At the SevenNet-0 (machine-learned potential) level, Y3ScSi6N8O6 (space group Cm) shows a conventional cell volume (Z = 2) of 570.6 Å³.
At the MACE-MPA-0 (machine-learned potential) level, InAlBP3 (space group P3m1) shows a conventional cell volume of 118.3 Å³, a number of atoms in the cell of 6 and a volume per atom of 19.71 Å³.
At the DFT (r2SCAN) level, CaMn2N2 (space group Imm2) shows a cell volume V of 148.5 Å³ and a number of formula units Z of 2.
At the MACE-MPA-0+D3(BJ) (machine-learned potential) level, P8Se11S (space group P1) shows a unit cell volume of 497.0 Å³, a number of atoms in the cell of 20 and a volume per atom of 24.85 Å³.